Calculated properties

formula, space group, method, remark, total magnetic moment [μB/formula unit]
IBr (iodine(I) bromide), No. 63, optB86b-vdW, -, 0.00
Cu2HfO3, No. 14, r²SCAN, -, 0.00
TlCuThTe3, Cmcm, r2SCAN+rVV10, -, 0.00
In2HfI6, P21/c, DFT-LDA, -, 0.00
MgZnGaNbO6, No. 146, GGA-PBEsol, -, 0.00
Mg2ZrO4, No. 91, r²SCAN, -, 0.00
CsFeMo2O8, P-3m1, WC, other calculations of this phase find no net moment, 5.00
KBaPb2Hf2TiTaS12, No. 6, r²SCAN, -, 0.00
GdAuTe2, P3m1, r²SCAN, -, 0.00
Hf2ZrVO8, No. 65, HSEsol, another spin order may be lower, 1.00
Lu2NiBC2, No. 129, r²SCAN, -, 0.00
ZnGaON, No. 26, r²SCAN, -, 0.00